Simulation summary

Crystal & Symmetry & Method & Result \\
\hline
C10H5FN2 & P-1, No. 2 & r²SCAN+rVV10 & elastic modulus c24 -0.1 GPa; elastic modulus c25 0.2 GPa; elastic modulus c26 0.0 GPa; elastic modulus c34 9.0 GPa; elastic modulus c35 -0.1 GPa; elastic modulus c36 1.8 GPa \\
La5RuTe4 & I4/m & r²SCAN+rVV10 & elastic modulus c16 13.7 GPa \\
manganoblödite (Na2Mn(SO4)2·4H2O) & - & r²SCAN+U & elastic modulus c44 19.7 GPa; elastic modulus c55 19.7 GPa; elastic modulus c66 26.1 GPa; elastic modulus c15 -0.1 GPa; elastic modulus c25 0.7 GPa; elastic modulus c35 2.2 GPa \\
Li2PtH2 & Immm & DFT-r2SCAN & elastic modulus c11 94.5 GPa; elastic modulus c12 53.5 GPa; elastic modulus c13 14.5 GPa; elastic modulus c22 71.7 GPa; elastic modulus c23 20.6 GPa; elastic modulus c33 112 GPa \\
LuCu2O4 & I41/a & DFT-r2SCAN & elastic modulus c11 275 GPa; elastic modulus c12 114 GPa; elastic modulus c13 122 GPa; elastic modulus c33 410 GPa; elastic modulus c44 71.8 GPa; elastic modulus c66 61.1 GPa \\
La6OsCl10 & P-1 & r²SCAN+rVV10 & elastic modulus c11 48.6 GPa; elastic modulus c12 12.6 GPa; elastic modulus c13 15.9 GPa; elastic modulus c22 49.8 GPa; elastic modulus c23 20.1 GPa; elastic modulus c33 47.4 GPa \\
La3CuAl & C2/m, No. 12 & DFT-r2SCAN & elastic modulus c11 44.4 GPa; elastic modulus c12 31.2 GPa; elastic modulus c13 28.8 GPa; elastic modulus c22 73.6 GPa; elastic modulus c23 36.2 GPa; elastic modulus c33 60.1 GPa \\
LiMnO(AsO4) & P-1 & r²SCAN+U & elastic modulus c45 8.9 GPa; elastic modulus c46 -3.7 GPa; elastic modulus c56 9.6 GPa \\
FeTa2S6 & Cm, No. 8 & r²SCAN+rVV10 and r²SCAN & elastic modulus c46 2.4 GPa \\
HgS & Pmmn & r²SCAN+rVV10 & elastic modulus c11 83.3 GPa; elastic modulus c12 17.5 GPa; elastic modulus c13 34.2 GPa; elastic modulus c22 24.7 GPa; elastic modulus c23 17.8 GPa; elastic modulus c33 33.9 GPa \\
Mg2CdSe3 & Cc, No. 9 & r²SCAN+rVV10 and r²SCAN & elastic modulus c11 78.5 GPa; elastic modulus c12 40.7 GPa; elastic modulus c13 35.8 GPa; elastic modulus c22 78.7 GPa; elastic modulus c23 35.8 GPa; elastic modulus c33 83.9 GPa \\
MnNiRuZn & P4mm & DFT-r2SCAN & elastic modulus c11 244 GPa; elastic modulus c12 155 GPa; elastic modulus c13 144 GPa; elastic modulus c33 218 GPa; elastic modulus c44 125 GPa; elastic modulus c66 130 GPa \\
parkerite-type Ni3Bi2S2 & - & DFT-r2SCAN & elastic modulus c44 12.1 GPa; elastic modulus c55 21.3 GPa; elastic modulus c66 23.3 GPa; elastic modulus c15 -3.9 GPa; elastic modulus c25 0.9 GPa; elastic modulus c35 -1.4 GPa \\
BIBO & Pca21, No. 29 & DFT-r2SCAN & elastic modulus c11 321 GPa; elastic modulus c12 58.5 GPa; elastic modulus c13 71.4 GPa; elastic modulus c22 315 GPa; elastic modulus c23 47.7 GPa; elastic modulus c33 350 GPa \\
ErZnIn & P63/mmc, No. 194 & DFT-r2SCAN & elastic modulus c11 157 GPa; elastic modulus c12 48.1 GPa; elastic modulus c13 47.0 GPa; elastic modulus c33 91.2 GPa; elastic modulus c44 58.1 GPa \\
Ca2ScHfO6 & P21/c & DFT-r2SCAN & elastic modulus c46 0.3 GPa \\
TiTaMn4 & F-43m, No. 216 & DFT-r2SCAN & elastic modulus c11 253 GPa; elastic modulus c12 69.4 GPa; elastic modulus c44 96.7 GPa \\
CuRhGeS4 & Imma, No. 74 & DFT-r2SCAN & elastic modulus c44 72.0 GPa; elastic modulus c55 70.5 GPa; elastic modulus c66 44.6 GPa \\
Cu2HfSe3 & P21/m & r²SCAN+rVV10 & elastic modulus c44 27.8 GPa; elastic modulus c55 18.9 GPa; elastic modulus c66 14.5 GPa; elastic modulus c15 5.5 GPa; elastic modulus c25 9.3 GPa; elastic modulus c35 21.7 GPa \\
Ta2NbC2 & C2/c, No. 15 & DFT-r2SCAN & elastic modulus c44 141 GPa; elastic modulus c55 187 GPa; elastic modulus c66 120 GPa; elastic modulus c15 -25.6 GPa; elastic modulus c25 -10.1 GPa; elastic modulus c35 18.0 GPa \\
monoclinic perovskite lanthanum vanadium trioxide & - & r²SCAN+U & elastic modulus c55 86.7 GPa \\
Dy2(SO3)2(SO4)·2H2O & C2/c, No. 15 & DFT-r2SCAN & elastic modulus c46 -7.0 GPa \\
La6ZnGe2S14 & P3, No. 143 & DFT-r2SCAN & elastic modulus c11 101 GPa; elastic modulus c12 44.1 GPa; elastic modulus c13 46.7 GPa; elastic modulus c33 95.0 GPa; elastic modulus c44 36.7 GPa; elastic modulus c14 -3.4 GPa \\
Rb2MoCl6 & R-3m, No. 166 & r²SCAN+U+rVV10 & elastic modulus c11 33.3 GPa; elastic modulus c12 13.7 GPa; elastic modulus c13 9.9 GPa; elastic modulus c33 36.5 GPa; elastic modulus c44 3.1 GPa; elastic modulus c14 5.5 GPa \\
C12H18Cl2N2O2 & P-1 & r²SCAN+rVV10 & elastic modulus c24 0.0 GPa; elastic modulus c25 0.6 GPa; elastic modulus c26 -1.7 GPa; elastic modulus c34 -3.5 GPa; elastic modulus c35 3.5 GPa; elastic modulus c36 -5.3 GPa \\
Y2ScCu3 & P4/mmm, No. 123 & DFT-r2SCAN & elastic modulus c11 130 GPa; elastic modulus c12 55.2 GPa; elastic modulus c13 55.4 GPa; elastic modulus c33 135 GPa; elastic modulus c44 38.4 GPa; elastic modulus c66 42.2 GPa \\
TiFe12 & I4/mmm & DFT-r2SCAN & elastic modulus c11 237 GPa; elastic modulus c12 126 GPa; elastic modulus c13 104 GPa; elastic modulus c33 251 GPa; elastic modulus c44 72.3 GPa; elastic modulus c66 70.1 GPa \\
Sr2ZnAs2 & Ibam, No. 72 & r²SCAN+rVV10 & elastic modulus c11 84.1 GPa; elastic modulus c12 36.4 GPa; elastic modulus c13 32.1 GPa; elastic modulus c22 98.0 GPa; elastic modulus c23 23.4 GPa; elastic modulus c33 91.6 GPa \\
C8H6Br2CuN2 & C2/m, No. 12 & r²SCAN+rVV10 & elastic modulus c44 18.5 GPa; elastic modulus c55 6.5 GPa; elastic modulus c66 5.2 GPa; elastic modulus c15 -2.9 GPa; elastic modulus c25 1.1 GPa; elastic modulus c35 3.9 GPa \\
ScIr6Si4 & P-6m2, No. 187 & DFT-r2SCAN & elastic modulus c11 420 GPa; elastic modulus c12 184 GPa; elastic modulus c13 197 GPa; elastic modulus c33 389 GPa; elastic modulus c44 104 GPa \\
KBeP3O9 & P212121, No. 19 & DFT-r2SCAN & elastic modulus c11 101 GPa; elastic modulus c12 7.6 GPa; elastic modulus c13 5.9 GPa; elastic modulus c22 59.9 GPa; elastic modulus c23 35.8 GPa; elastic modulus c33 65.1 GPa \\
C2H3KS3 & P21/c, No. 14 & r²SCAN+rVV10 & elastic modulus c46 0.0 GPa \\